DFT results

1. Mg3Cd2O5 in R-3m: SevenNet-0 (machine-learned potential) unit-cell volume (hexagonal axes) 337.5 Å³, number of formula units Z 3
2. TiRhCuAl in F-43m: r2SCAN+rVV10 unit-cell volume (Z = 4) 219.3 Å³, volume per atom 13.71 Å³
3. MnFe2Ni in P3m1: PBE (remark: doubtful) unit-cell volume 42.85 Å³, number of atoms in the cell 4
4. Zr5Pb3 in P63/mcm: revTPSS unit-cell volume 370.1 Å³, number of atoms in the cell 16, volume per atom 23.13 Å³
5. Pd4AgBi in C2/m: r2SCAN unit-cell volume 201.8 Å³, number of formula units Z 2
6. MgIn2ZnF6 in Fm-3m: HSE06 unit-cell volume (40 atoms) 561.9 Å³
7. Ta4CN in P-3m1: r2SCAN unit-cell volume (6 atoms) 81.48 Å³
8. Mg3HgTe4 in P-43m: LDA unit-cell volume 259.6 Å³, number of formula units Z 1, volume per atom 32.45 Å³
9. Cu2GaAlSe2S2 in C2: r2SCAN unit-cell volume 320.5 Å³, number of atoms in the cell 16
10. GeSiS3 in C2/m: r2SCAN+rVV10 unit-cell volume 439.0 Å³, number of atoms in the cell 20
11. Mn3O2(SO4) in R3: r2SCAN+U unit-cell volume (hexagonal axes) 439.5 Å³, number of atoms in the cell 30
12. Rb4GeSe4 in P42/nmc: r2SCAN+rVV10 unit-cell volume (Z = 2) 641.0 Å³
13. Mn(SO4)F in P-1: r2SCAN+U unit-cell volume 171.4 Å³, number of atoms in the cell 14
14. CuNi3In4 in Im-3m: MACE-MPA-0 (machine-learned potential) unit-cell volume (16 atoms) 255.2 Å³
15. HfZr5MnZn5 in Imm2: PBEsol unit-cell volume 417.4 Å³, number of atoms in the cell 24
16. Sr3CaO4 in Pm-3m: LDA unit-cell volume 124.3 Å³, number of formula units Z 1, volume per atom 15.53 Å³
17. SiGe in P3m1: r2SCAN unit-cell volume (8 atoms) 170.6 Å³
18. Pb2ZnO3 in Immm: r2SCAN unit-cell volume 186.0 Å³, number of atoms in the cell 12
19. Cd4SSe2Te in R3m: HSE06 unit-cell volume (hexagonal axes) 564.1 Å³, number of atoms in the cell 24
20. AuYTe2 in P3m1: PET-OMat-S (machine-learned potential) (remark: doubtful: it relaxed to a cell whose proportions differ from the given one's by over 8%) unit-cell volume (4 atoms) 141.0 Å³
21. RaMgI4 in I41/a: HSEsol unit-cell volume (24 atoms) 1028 Å³
22. Mg4HgSSe4 in R3m: PET-OMat-S (machine-learned potential) unit-cell volume (hexagonal axes, 30 atoms) 807.0 Å³
23. rubidium calcium chloride in Pm-3m: AFQMC unit-cell volume (Z = 1) 152.9 Å³
24. Na3BiO4 in I-42m: r2SCAN unit-cell volume (16 atoms) 269.4 Å³, volume per atom 16.84 Å³
25. Rh3Ga in Pm-3m: r2SCAN unit-cell volume 55.14 Å³, number of formula units Z 1
26. Co2IrAl3 in P-3m1: PET-OMAD-S (machine-learned potential) unit-cell volume (6 atoms) 72.33 Å³
27. SiC in Imm2: PBE unit-cell volume (12 atoms) 129.1 Å³
28. copper(II) chloride in R-3m: PBE+D4 unit-cell volume (hexagonal axes, Z = 3) 177.2 Å³
29. In2AsP in P4/nmm: r2SCAN unit-cell volume 175.5 Å³, number of atoms in the cell 8
30. RbCuTe2 in P4/nmm: r2SCAN+rVV10 unit-cell volume 245.3 Å³, number of atoms in the cell 8
31. TaW3Ni2 in Fmm2: MACE-MPA-0 (machine-learned potential) unit-cell volume 346.9 Å³, number of formula units Z 4
32. GaAlIn2PAs3 in Pmm2: OFR2 unit-cell volume 196.2 Å³, number of formula units Z 1, volume per atom 24.53 Å³